First-principles data

Within r2SCAN+rVV10, Sn2Pb2S3Te (Amm2) is found to have an energy of formation of -0.6 eV/atom.
Gd at the Li position in BeLiN (P21/c) was studied in r2SCAN with HSE06 band edges (remark: further charges may be stable), where its unpaired electrons outside 4f shells (charge +2) equals 0.00 and its unpaired electrons outside 4f shells (charge +1) equals 1.
Within GGA-PBEsol, SnInAu (P42/mmc) is found to have a lowest optical phonon at the zone centre (negative if imaginary) of 49.46 cm⁻¹, a resistivity from phonons at 300 K (in the basal plane) of 12.52 μΩ cm, a resistivity from phonons at 300 K (along c) of 13.68 μΩ cm, an electron-phonon coupling constant λ of 0.460 and an electrons' mean free path at 300 K of 10.50 nm.
Within M06-SX, HgAg2SiOTe2Se (Cm) is found to have a theoretical band gap of 1.3 eV.
In2O3 (C2/m) was studied in GGA-PBEsol, where its mean electron mass equals 0.12 m_e. In experiments on In2O3 (Ia-3), the electron mass is 0.3 m_e (density-of-states).
ZnBiO2F (P4mm) was studied in r2SCAN+rVV10, where its nearest neighbours (Zn–F) equals 1.94 Å, its nearest neighbours (Zn–O) equals 2.03 Å and its nearest neighbours (Bi–O) equals 2.23 Å.
Within PBEsol+DMFT, Lu3Ru2Al (P4/mmm) is found to have a largest lasting moment of a d shell in the paramagnet of 0.052 μB, a largest instantaneous moment of a d shell of 1.442 μB and a mass enhancement of the quasiparticles of 1.064.
Within r2SCAN + SOC, electrons as charge carriers in VAgF6 (P42/mcm) (remark: The undoped crystal's own electrons and holes change the coefficient by 10 μV/K or more up to 10¹⁹ per cm³ at 900 K, and the second set's often at heavier doping and lower temperature too. Those values, of which some even have their sign reversed, hang on the gap, and on giving electrons and holes the same relaxation time. r2SCAN usually makes a gap too narrow. HSE06 gives these bands a gap of 2.40 eV; The electrons are so heavy that they may hop rather than move in bands, which the calculation assumes) is found to have a Seebeck coefficient at 600 K (doping 1e+18 per cm³) of -890 μV/K, a Seebeck coefficient at 600 K (doping 1e+19 per cm³) of -700 μV/K, a Seebeck coefficient at 600 K (doping 1e+20 per cm³) of -502 μV/K and a Seebeck coefficient at 600 K (doping 1e+21 per cm³) of -303 μV/K.